- FePb₂C₆N₆ (P-3, #147): r2SCAN+rVV10 unit cell volume 231.4 Å³, number of atoms in the cell 15
- BiAs₂Te₃I₃ (R3, #146): r2SCAN+rVV10 unit cell volume (hexagonal axes, 27 atoms) 929.3 Å³
- body-centered cubic molybdenum: r²SCAN unit cell volume (2 atoms) 31.28 Å³
- CsGaSeBr2 (P-1): r²SCAN unit cell volume 379.4 Å³, number of formula units Z 2
- Sr3CoC3N3 (P63/m): r2SCAN50 unit cell volume 344.2 Å³, number of atoms in the cell 20, volume per atom 17.21 Å³
- RbBeVO₄ (Pna2₁, #33): r²SCAN unit cell volume 415.0 Å³, number of formula units Z 4
- MgGeSe₃ (R-3, #148): BLYP unit cell volume (hexagonal axes) 741.3 Å³, number of formula units Z 6
- AgPdNbO₄ (Pmna, #53): r²SCAN unit cell volume (28 atoms) 355.0 Å³, volume per atom 12.68 Å³
- Rh₂CuInB (P4/mmm, #123): GGA-PBEsol unit cell volume 66.52 Å³, number of formula units Z 1
- Ir4Ru (I4/m): r²SCAN unit cell volume 141.4 Å³, number of formula units Z 2
- Nb₃Mo₂Al (P4/mmm, #123): r²SCAN unit cell volume (6 atoms) 100.6 Å³
- GaAlP₂ (Pmn2₁, #31): GGA-PBEsol unit cell volume (8 atoms) 162.4 Å³
- Li₂Ag₄Ca₃Mg₃F₁₈ (P4/mmm, #123): r2SCAN+rVV10 unit cell volume 359.1 Å³, number of formula units Z 1
- Zn₂InTaO₆ (R3, #146): HSE unit cell volume (hexagonal axes) 342.0 Å³, number of atoms in the cell 30
- LiAgHgTaTe4 (P222): r²SCAN unit cell volume 307.7 Å³, number of atoms in the cell 8
- ScRhGa₂ (Cmcm, #63): r²SCAN unit cell volume 264.2 Å³, number of formula units Z 4, volume per atom 16.51 Å³
- Sc₂AgSi₂ (P4/mbm, #127): r²SCAN unit cell volume (Z = 2) 178.0 Å³, volume per atom 17.80 Å³
- Sr2Ag2AsPO8 (Amm2): PET-MAD-S 1.6 (machine-learned potential) unit cell volume (28 atoms) 409.8 Å³
- LiCuZnSiS₄ (P-42₁m, #113): HSE unit cell volume 313.8 Å³, number of atoms in the cell 16
- Sr4PbTe5 (I4/mmm): r²SCAN unit cell volume 744.2 Å³, number of atoms in the cell 20
- Cu2Ni2TeO6 (C2/m): r²SCAN unit cell volume 245.2 Å³, number of formula units Z 2, volume per atom 11.15 Å³
- SmHf₂N₃ (I4/mmm, #139): r²SCAN unit cell volume (12 atoms) 155.5 Å³, volume per atom 12.96 Å³
- CuZr₂Se₄ (Fd-3m, #227): r²SCAN unit cell volume (56 atoms) 1296 Å³
- beta-lithium nitride (P6₃/mmc, #194): r²SCAN unit cell volume 67.48 Å³, number of atoms in the cell 8, volume per atom 8.435 Å³
- In₂B₅N₆P (R3m, #160): DFT-LDA unit cell volume (hexagonal axes) 377.7 Å³, number of atoms in the cell 42
- V₄InC₃ (P6₃/mmc, #194): GGA-PBEsol unit cell volume (Z = 2) 172.5 Å³
- diamond cubic Si (Fd-3m): GGA-PBEsol unit cell volume (8 atoms) 160.4 Å³
- BaMgSi (P4/nmm, #129): r2SCAN+rVV10 unit cell volume 167.9 Å³, number of atoms in the cell 6
- Zn2Cd3SeTe4 (P1): PET-MAD-S 1.6 (machine-learned potential) unit cell volume 310.9 Å³, number of atoms in the cell 10
- Li₂ZrBr₄Cl₂ (C2/m, #12): r²SCAN unit cell volume 485.3 Å³, number of formula units Z 2
- CsVMo₂O₈ (P-3m1, #164): PET-OMat-S (machine-learned potential) unit cell volume (12 atoms) 241.4 Å³
- Sc₅Mg₂ (I4/mmm, #139): r²SCAN unit cell volume (Z = 2) 341.9 Å³